Simulation summary

r2SCAN meta-GGA run on NaCrSnO4 in Imma finished: net magnetic moment = 0.00 μB per formula unit
r2SCAN+U run on Co2(CO3)(OH)2 in P21/c finished: net magnetic moment = 0.00 μB per formula unit
r2SCAN meta-GGA run on ZrNb7In20 in Pmm2 finished: net magnetic moment = 0.00 μB per formula unit
r2SCAN meta-GGA run on Mn3PtRu2Sb3 in P3m1 (remark: another spin order may be lower) finished: net magnetic moment = 10.02 μB per formula unit
r2SCAN+U run on Pt2TiO6 in P21212 finished: net magnetic moment = 0.00 μB per formula unit
DFT (PBEsol) run on Co2Ge3Ni2Pd2 in Amm2 finished: net magnetic moment = 0.39 μB per formula unit
r2SCAN+rVV10 run on AlInSb2 in I-42d finished: net magnetic moment = 0.00 μB per formula unit
rSCAN run on AuInMn in I4mm (remark: another spin order may be lower) finished: net magnetic moment = 3.94 μB per formula unit